First-principles data

At the r²SCAN+rVV10 shifted to the HSE06 gap level, Fr2RbYCl6 in Fm-3m shows a direct absorption onset at α = 10 μm⁻¹ of 6.75 eV, a direct-transition absorption coefficient α(589 nm) of 0.00 per μm and a limiting efficiency of a 0.5-micrometre-thick solar cell based on the direct absorption spectrum of 0.0 %.

According to r²SCAN+rVV10 with HSE06 band edges, a H interstitial defect in tin oxide SnO in Pmn2_1, No. 31 has a no-phonon line energy for hole trapping by the defect in charge state -1 of 1.07 eV, a Franck–Condon shift for hole capture at charge -1 of 0.47 eV, a mean phonon energy of the q → q + 1 hole-capture transition with q = -1 of 39 meV, a lower-bound Huang-Rhys factor for capture of a hole by the defect with charge -1 of 12.0, a ΔE_b (classical, nonradiative hole capture, q = -1) of 0.19 eV and an emission peak energy for radiative hole capture in charge state -1 of 0.60 eV.

At the GGA-PBEsol level, the magnesium cadmium zinc sulfide MgCdZn2S4 in Cm, No. 8 ((001) plane strained biaxially by +2.4%) shows a minimum optical phonon frequency ω_min at the Γ point (imaginary modes negative) of 59.21 cm^-1, a ⟨ε_∞⟩ of 5.637 and a long-wavelength refractive index n_∞ averaged over polarisation directions of 2.374.

At the r²SCAN level, F2 Mg2 O3 Se1 in Pnma, No. 62 (temp. 600 K) shows a median mean free path of heat carriers of 13 nm, a median group speed of heat-conducting phonon modes of 3.2 km/s and a median heat-carrier lifetime of 3.5 ps.

At the r²SCAN level, La2 Ni4 P3 Sb1 in P-4m2, No. 115 shows a bulk modulus K of 130 GPa.

According to r²SCAN, ferroelectric LiTaO3 in R3c has a depth of the electron polaron state below the conduction band minimum of 0.90 eV and a self-trapping energy of the electron polaron of 0.17 eV.

According to r²SCAN, the La-Cu-Zn compound LaCuZn11 in C2/m, No. 12 has a G-modulus of 54.1 GPa, a tensile modulus of 136 GPa, a lateral contraction ratio ν of 0.25, a density of 7.61 g/cm³, a bulk modulus of 91.5 GPa and a universal anisotropy factor A_U of 0.26.

At the r²SCAN+rVV10 level, Na2Mg(CO3)2 in R-3 shows a C33 of 113 GPa, a C44 of 27.0 GPa and a C66 of 70.6 GPa.